Calculated properties

1. Ga4IrRh2Sr in R-3m: r²SCAN (remark: metallic, and in good metals electrons carry most of the heat) Pugh's ratio B/G 1.81, longitudinal speed of sound 4.42 km s⁻¹, shear-wave speed cs 2.49 km s⁻¹, average sound velocity 2.77 km s⁻¹, Debye temperature 316 K, minimum lattice thermal conductivity κ_min 0.77 W/(m·K)
2. InKCs2Br6 in P21/c: r2SCAN+rVV10 Pugh's ratio B/G 3.59, longitudinal speed of sound 2.49 km s⁻¹, shear-wave speed cs 1.12 km s⁻¹, average sound velocity 1.27 km s⁻¹, Debye temperature 113 K, minimum lattice thermal conductivity κ_min 0.24 W/(m·K)